Simulation summary

* cubic BaSrAuP (F4̄3m, no. 216), hole carriers: HSE06 with spin–orbit coupling S (600 K, doping 1e+18 cm⁻³) 641 μV/K, S (600 K, doping 1e+19 cm⁻³) 444 μV/K, S (600 K, doping 1e+20 cm⁻³) 256 μV/K, S (600 K, doping 1e+21 cm⁻³) 117 μV/K
* monoclinic GeP₇ (P2₁/c, no. 14), mobile electrons: HSE06 with spin–orbit coupling S (600 K, doping 1e+18 cm⁻³) -649 μV/K, S (600 K, doping 1e+19 cm⁻³) -452 μV/K, S (600 K, doping 1e+20 cm⁻³) -258 μV/K, S (600 K, doping 1e+21 cm⁻³) -99 μV/K
* AgHg2InTe4 (I-42m), electrons: HSE06 with spin–orbit coupling S (600 K, doping 1e+18 cm⁻³) -172 μV/K, S (600 K, doping 1e+19 cm⁻³) -77 μV/K
* orthorhombic Ca₄PNSe (Cmcm, no. 63), mobile electrons: HSE06 with spin–orbit coupling S (600 K, doping 1e+18 cm⁻³) -478 μV/K, S (600 K, doping 1e+19 cm⁻³) -283 μV/K, S (600 K, doping 1e+20 cm⁻³) -114 μV/K
* MgHgS2 (R3m), holes: r2SCAN with spin–orbit coupling (remark: The undoped crystal's own electrons and holes change the coefficient by 10 μV/K or more up to 10¹⁸ per cm³ at 900 K, and the second set's often at heavier doping and lower temperature too. Those values hang on the gap, and on giving electrons and holes the same relaxation time. r2SCAN usually makes a gap too narrow. HSE06 gives these bands a gap of 1.68 eV) S (600 K, doping 1e+18 cm⁻³) 675 μV/K, S (600 K, doping 1e+19 cm⁻³) 477 μV/K, S (600 K, doping 1e+20 cm⁻³) 282 μV/K, S (600 K, doping 1e+21 cm⁻³) 104 μV/K
* trirutile Bi₂MgO₆, mobile electrons: HSE06 with spin–orbit coupling S (600 K, doping 1e+18 cm⁻³) -388 μV/K, S (600 K, doping 1e+19 cm⁻³) -200 μV/K, S (600 K, doping 1e+20 cm⁻³) -65 μV/K
* triclinic Bi₄Nb₂O₁₁ (P1̄, no. 2), hole carriers: r2SCAN with spin–orbit coupling (remark: The holes are so heavy that they may hop rather than move in bands, which the calculation assumes) S (600 K, doping 1e+18 cm⁻³) 759 μV/K, S (600 K, doping 1e+19 cm⁻³) 560 μV/K, S (600 K, doping 1e+20 cm⁻³) 362 μV/K, S (600 K, doping 1e+21 cm⁻³) 160 μV/K
* orthorhombic SrLa₃MgAlO₈ (Amm2, no. 38), mobile electrons: HSE06 with spin–orbit coupling S (600 K, doping 1e+18 cm⁻³) -502 μV/K, S (600 K, doping 1e+19 cm⁻³) -306 μV/K, S (600 K, doping 1e+20 cm⁻³) -130 μV/K
* triclinic Y₄Hf₃O₁₂ (P1̄, no. 2), mobile electrons: r2SCAN with spin–orbit coupling S (600 K, doping 1e+18 cm⁻³) -710 μV/K, S (600 K, doping 1e+19 cm⁻³) -512 μV/K, S (600 K, doping 1e+20 cm⁻³) -315 μV/K, S (600 K, doping 1e+21 cm⁻³) -125 μV/K
* antifluorite Mg₂C, mobile electrons: HSE06 with spin–orbit coupling S (600 K, doping 1e+18 cm⁻³) -512 μV/K, S (600 K, doping 1e+19 cm⁻³) -316 μV/K, S (600 K, doping 1e+20 cm⁻³) -138 μV/K
* Na6Ge2S7 (C2/c), electrons: HSE06 with spin–orbit coupling S (600 K, doping 1e+18 cm⁻³) -458 μV/K, S (600 K, doping 1e+19 cm⁻³) -263 μV/K, S (600 K, doping 1e+20 cm⁻³) -93 μV/K
* hexagonal LaSeF (P6̄m2, no. 187), mobile electrons: r2SCAN with spin–orbit coupling S (600 K, doping 1e+18 cm⁻³) -470 μV/K, S (600 K, doping 1e+19 cm⁻³) -276 μV/K, S (600 K, doping 1e+20 cm⁻³) -110 μV/K
* SrLu2O4 (Cmcm), electrons: r2SCAN with spin–orbit coupling S (600 K, doping 1e+18 cm⁻³) -538 μV/K, S (600 K, doping 1e+19 cm⁻³) -342 μV/K, S (600 K, doping 1e+20 cm⁻³) -158 μV/K, S (600 K, doping 1e+21 cm⁻³) -43 μV/K
* beta-BaZn₂As₂ (I4/mmm, no. 139), mobile electrons: r2SCAN with spin–orbit coupling (remark: The undoped crystal's own electrons and holes change the coefficient by 10 μV/K or more up to 10¹⁹ per cm³ at 300 K, up to 10¹⁹ at 600 K and up to 10²⁰ at 900 K, and the second set's often at heavier doping and lower temperature too. Those values hang on the overlap, and on giving electrons and holes the same relaxation time. r2SCAN can close a real gap. HSE06 gives these bands a gap of 0.27 eV) S (600 K, doping 1e+18 cm⁻³) -35 μV/K, S (600 K, doping 1e+19 cm⁻³) -71 μV/K, S (600 K, doping 1e+20 cm⁻³) -88 μV/K
* cubic ordered Ba₀.₇₅Sr₀.₂₅O (Pm3̄m, no. 221), hole carriers: r2SCAN with spin–orbit coupling S (600 K, doping 1e+18 cm⁻³) 752 μV/K, S (600 K, doping 1e+19 cm⁻³) 554 μV/K, S (600 K, doping 1e+20 cm⁻³) 360 μV/K, S (600 K, doping 1e+21 cm⁻³) 183 μV/K
* monoclinic MgV₂O₆ (C2/c, no. 15), hole carriers: r2SCAN with spin–orbit coupling S (600 K, doping 1e+18 cm⁻³) 762 μV/K, S (600 K, doping 1e+19 cm⁻³) 563 μV/K, S (600 K, doping 1e+20 cm⁻³) 366 μV/K, S (600 K, doping 1e+21 cm⁻³) 178 μV/K